Q: What does r²SCAN+rVV10 give for Cl2 Hg5 S4 (#8)?
A: The Bader volume averaged over Hg sites is 24.3 Å^3, the Bader volume averaged over S sites is 25.9 Å^3 and the Bader volume averaged over Cl sites is 32.3 Å^3.

Q: What does r2SCAN meta-GGA give for Ba2 In1 (#62)?
A: The average Bader charge of Ba is 0.98 e and the average Bader charge of In is -1.96 e.

Task: estimate the r2SCAN meta-GGA result for BaAgAuF6 (C2) (+2.25% shear strain between [001] and [010]).
Answer: lowest optical-branch frequency at the BZ center (negative for an imaginary mode) 55.17 cm^-1

Task: estimate the HSE06 hybrid DFT result for a Sb_Ti center in amorphous TiO (atomic ratio Ti:O = 33.3:66.7) (remark: this method missed its lab check; a learned potential made the glass).
Answer: site-to-site standard deviation of the vertical transition level (0 → +1) relative to the valence band maximum 0.21 eV, site-to-site standard deviation of the vertical transition level (0 → -1) relative to the valence band maximum 0.15 eV and site-to-site standard deviation of the vertical transition level (-1 → 0) relative to the valence band maximum 0.21 eV

Q: What does r²SCAN+D3(BJ) give for the (110) Li1 O2 Rb1 Zn1 surface (#12) (12.7 Å thick film)?
A: The surface EA is 1.29 eV.

Q: What does PET-MAD-S 1.6 (machine-learned potential) give for Co1 Ta1 Ti1 (#69) ((010) biaxial strain, ε = +3%)?
A: The elastic strain energy is 15.59 meV atom⁻¹ and the average in-plane stress (σ_xx + σ_yy)/2 (tensile > 0) is 5.577 GPa.

Q: What does r2SCAN meta-GGA give for Hf1 Pd1 Zr1 (#107)?
A: The Fermi-level density of states g(E_F) in the presence of SOC is 0.62 per eV per atom.

Q: What does r2SCAN meta-GGA give for BaZnAlGa2 (Imm2)?
A: The Debye temperature (elastic) is 303.4 K.

Q: What does r2SCAN meta-GGA give for Ga1 H1 O4 Sr3 (#140)?
A: The computed min. direct gap is 4.96 eV.

Task: estimate the r²SCAN+D4 result for Ag1 Br3 Cd1 (#4).
Answer: net magnetization 0.00 μB per atom

Task: estimate the r²SCAN shifted to the HSE06 gap result for K2 O4 Pd1 Pt1 (#38).
Answer: photon energy hν at the 10 per micron onset of direct absorption 1.79 eV and theoretical maximum power conversion efficiency of a 0.5 μm thick solar cell from direct absorption 28.3 %

Task: estimate the r²SCAN+rVV10 shifted to the HSE06 gap result for I4 Tl2 Zn1 (#4).
Answer: refractive index along the b axis at 589 nm 2.36, RI at 589 nm (almost normal to the bc plane) 2.39 and refractive index at 589 nm at 3° to the c axis 2.43

Task: estimate the HSE06 hybrid DFT result for the (10-10) Ca3 Ga3 Ge2 Mn1 surface (#189) (6.0 Å thick film).
Answer: computed energy gap 0.00 eV

Q: What does r2SCAN meta-GGA give for Ga5 Mn1 Pd6 (#65)?
A: The Mn local moment is 4.17 μB.

Q: What does r2SCAN meta-GGA give for a V_Ru (q = 0) center in Cu5 Ru1 (#12) (30-atom supercell)?
A: The density of electronic states g(E) within roughly 0.4 eV on either side of the Fermi level is 0.555 states/eV per atom.

Q: What does r2SCAN meta-GGA give for Pb2Te2O7 (Cm)?
A: The Bader volume averaged over Pb sites is 22.7 Å^3, the Bader volume averaged over Te sites is 16.1 Å^3 and the Bader volume averaged over O sites is 15.9 Å^3.